Within r2SCAN+U, RbCuFe(PO₄)₂ (P2₁/c) is found to have an energy above hull (E_hull) of 0.0 meV/atom and a theoretical density of 3.95 g/cc.